First-principles data

Fe4PtNi (space group P6/mmm) was studied in r2SCAN-L, where its density of states within about 0.4 eV of the Fermi level equals 1.242 states/eV per atom, its spin polarisation near the Fermi level equals 1.55 % and its largest spin moment on one atom equals 2.128 μB.